{"compound": "trigonal CsRbSF₆", "space_group": "P3m1, no. 156", "method": "HSE06", "energy of formation [eV/atom]": -2.11}
{"compound": "C6H3I2NSe3", "space_group": "P-1", "method": "optB88-vdW", "remark": "doubtful: it includes the strain energy of another functional's geometry", "energy of formation [eV/atom]": 0.21}
{"compound": "orthorhombic V₃P₂", "space_group": "Pnma, no. 62", "method": "r²SCAN", "energy of formation [eV/atom]": -0.89}
{"compound": "cubic AcPd", "space_group": "Pm-3m, no. 221", "method": "r²SCAN", "energy of formation [eV/atom]": -0.72}
{"compound": "monoclinic CsInSbTe", "space_group": "C2/c, no. 15", "method": "r²SCAN+rVV10", "energy of formation [eV/atom]": -0.67}
{"compound": "tetragonal HfTiAu", "space_group": "P4/nmm, no. 129", "method": "r²SCAN", "energy of formation [eV/atom]": -0.38}
{"compound": "triclinic InB₃AsPSb₂", "space_group": "P1, no. 1", "method": "AM05", "remark": "doubtful: it includes the strain energy of another functional's geometry", "energy of formation [eV/atom]": 0.27}
{"compound": "tetragonal CsAgBr₂Cl", "space_group": "I4/mmm, no. 139", "method": "WC", "remark": "doubtful: it includes the strain energy of another functional's geometry", "energy of formation [eV/atom]": -1.09}
{"compound": "cubic perovskite PbVO₃", "method": "r²SCAN+U", "energy of formation [eV/atom]": -1.99}
{"compound": "Y6Al2N", "space_group": "Fm-3m", "method": "r²SCAN", "energy of formation [eV/atom]": -0.62}
{"compound": "trigonal Hf₆CN₂", "space_group": "P-31m, no. 162", "method": "r²SCAN", "energy of formation [eV/atom]": -1.16}
{"compound": "orthorhombic PbGa₂Te₄", "space_group": "Cccm, no. 66", "method": "LDA", "remark": "doubtful: it includes the strain energy of another functional's geometry", "energy of formation [eV/atom]": -0.27}
{"compound": "PtAuPb2", "space_group": "P-3m1", "method": "SCAN+rVV10", "energy of formation [eV/atom]": -0.18}
{"compound": "monoclinic AlB₂P₂As", "space_group": "C2, no. 5", "method": "PBEsol", "energy of formation [eV/atom]": -0.19}
{"compound": "Aurivillius-phase barium bismuth tantalate", "space_group": "I4/mmm, no. 139", "method": "LDA", "remark": "doubtful: it includes the strain energy of another functional's geometry", "energy of formation [eV/atom]": -2.78}
{"compound": "Cu2O", "space_group": "P21/m", "experimental value": "Cu2O (cuprite, Pn-3m): formation enthalpy -168.6 kJ/mol (298 K)", "method": "r²SCAN+U+rVV10", "energy of formation [eV/atom]": -0.53}